SevenNet-0 (machine-learned potential) run on YZnSn2 (space group P4/nmm) finished: volume of the unit cell = 190.2 Å³, number of formula units Z = 2
r2SCAN+rVV10 run on hafnium tin platinum sulfide Hf2SnPtS8 (space group P3m1, trigonal) finished: unit cell volume = 259.5 Å³, number of formula units Z = 1
r²SCAN run on GdTaB4 (space group P6/mmm) finished: cell volume V (Z = 1) = 62.76 Å³, volume per atom = 10.46 Å³
PET-OMat-S (machine-learned potential) run on nickel iridium silicide NiIrSi2 (space group Pmn21, orthorhombic) finished: cell volume = 108.3 Å³, number of atoms in the cell = 8
r2SCANh run on Ti(CO3)2 (space group P21/c) finished: unit cell volume = 208.1 Å³, number of formula units Z = 2
GGA-PBEsol run on Fe-Ir-Al compound Fe2IrAl3 (space group P4/mmm, tetragonal) finished: cell volume V = 72.79 Å³, number of atoms in the cell = 6
r2SCAN+rVV10 run on K2SeS5 (space group P1, triclinic) finished: cell volume V = 242.1 Å³, number of formula units Z = 1
r²SCAN run on NaGdZn6V16O48 (space group C2, monoclinic) finished: unit cell volume = 1632 Å³, number of formula units Z = 2
OFR2 run on Y-Pt-In-Ga compound Y2Pt4InGa (space group P-3m1, trigonal) finished: volume of the unit cell = 152.9 Å³, number of formula units Z = 1
r²SCAN run on Ni-Zn-Sn compound Ni4Zn3Sn (space group I4/mmm, tetragonal) finished: unit cell volume (Z = 2) = 200.2 Å³
HSE run on Sc-Pt-Al compound Sc2Pt2Al (space group Immm, orthorhombic) finished: cell volume V = 181.9 Å³, number of formula units Z = 2
r2SCAN+rVV10 run on post-aragonite CaCO3 (space group Pmmn) finished: volume of the conventional unit cell (Z = 2) = 103.0 Å³
MACE-MPA-0 (machine-learned potential) run on Lu2GeTe (space group I-42d) finished: volume of the unit cell (Z = 4) = 568.1 Å³
r2SCAN+SOC run on barium strontium molybdenum oxide BaSrMo2O8 (space group Pm, monoclinic) finished: unit-cell volume = 196.3 Å³, number of formula units Z = 1
PET-OMat-S (machine-learned potential) run on Li8VO6 (space group R-3) finished: unit cell volume (hexagonal axes, 45 atoms) = 377.6 Å³, volume per atom = 8.390 Å³
r²SCAN run on RaAl(BO3)F2 (space group P-62c, hexagonal) finished: unit-cell volume (Z = 2) = 204.6 Å³
r²SCAN run on A15 V3Sn (space group Pm-3n) finished: volume of the unit cell (8 atoms) = 120.2 Å³, volume per atom = 15.03 Å³
LDA run on K3Ga3SeS2Te3 (space group P1, triclinic) finished: unit-cell volume = 320.7 Å³, number of atoms in the cell = 12, volume per atom = 26.73 Å³
BEEF-vdW run on zirconium aluminum gallium carbide Zr6AlGa2C3 (space group C2/m, monoclinic) finished: volume of the conventional unit cell = 411.8 Å³, number of atoms in the cell = 24
BLYP run on Rb2HgSiSe4 (space group I-42m, tetragonal) finished: unit-cell volume = 531.8 Å³, number of atoms in the cell = 16
r2SCAN+rVV10 run on C19H25NO8 (space group P1, triclinic) finished: unit-cell volume (Z = 1) = 472.2 Å³
HSE run on WNb2Rh3 (space group P4/mmm) finished: cell volume (Z = 1) = 90.37 Å³
r²SCAN run on Sc7BiO4S8 (space group I4mm) finished: unit cell volume = 714.6 Å³, number of formula units Z = 2
GGA-PBEsol run on Ti-Zn compound Ti5Zn3 (space group Cmmm, orthorhombic) finished: cell volume V (16 atoms) = 244.5 Å³
r²SCAN run on yttrium silver sulfide YAgS2 (space group P3m1, trigonal) finished: volume of the conventional unit cell (4 atoms) = 93.43 Å³
r2SCAN+rVV10 run on KNaNi2F6 (space group R32) finished: volume of the conventional unit cell (hexagonal axes) = 362.1 Å³, number of formula units Z = 3
r2SCAN+rVV10 run on lead vanadium oxide PbVO3 (space group P4mm, tetragonal) finished: volume of the unit cell (5 atoms) = 65.95 Å³, volume per atom = 13.19 Å³
r2SCAN+rVV10 run on cesium rubidium bromide Cs2RbBr3 (space group P4/mmm, tetragonal) finished: unit-cell volume (6 atoms) = 222.4 Å³, volume per atom = 37.07 Å³
PW91 run on Li-Ag compound Li3Ag (space group I4/mmm, tetragonal) finished: unit cell volume (Z = 2) = 134.9 Å³
GFN1-xTB (tight binding) run on SnSi7 (space group P-4m2) finished: cell volume V = 184.3 Å³, number of atoms in the cell = 8, volume per atom = 23.04 Å³
PET-OMAD-S (machine-learned potential) run on potassium cadmium antimonide KCdSb (space group P4/nmm, tetragonal) finished: cell volume V = 185.9 Å³, number of atoms in the cell = 6
r2SCAN+rVV10 run on langbeinite-type Tl2Cd2(SO4)3 finished: volume of the unit cell (Z = 4) = 1078 Å³, volume per atom = 14.19 Å³